First-principles data

compound & symmetry & functional & lightness in the CIE L*a*b* color space & a* coordinate in CIELAB color space & b* (CIELAB color) & C* (CIELAB color) \\
\hline
Ba6PdPt2 & P-31m & r2SCAN+rVV10 & 70 & -5 & 18 & 19 \\